First-principles data

Task: estimate the rVV10 result for MoPt2Se4Te2 in P-3m1.
Answer: unit cell volume 215.1 Å³, number of formula units Z 1 and volume per atom 23.90 Å³

Task: estimate the MACE-MPA-0 (machine-learned potential) result for K2MgSiS4 in I-42m.
Answer: unit cell volume (Z = 2) 388.0 Å³

Task: estimate the r²SCAN result for monoclinic Y5Co2 in #15.
Answer: unit cell volume (Z = 4) 711.5 Å³

Task: estimate the PET-OMat-S (machine-learned potential) result for tetragonal Ag4Pd4Ge in #139.
Answer: unit cell volume (Z = 2) 294.9 Å³

Task: estimate the HSE result for cubic HfAuCuAl in #216.
Answer: unit cell volume 263.9 Å³ and number of formula units Z 4

Q: What does r2SCAN+rVV10 give for CsRbGeO2Se in C2/m?
A: The unit cell volume (Z = 4) is 631.9 Å³ and the volume per atom is 26.33 Å³.

Task: estimate the PET-OMat-S (machine-learned potential) result for tetragonal NbSn2 in #140.
Answer: unit cell volume 274.2 Å³, number of formula units Z 4 and volume per atom 22.85 Å³

Q: What does GGA-PBEsol give for rhombohedral NaTlI2 in #160?
A: The unit cell volume (hexagonal axes) is 449.5 Å³ and the number of formula units Z is 3.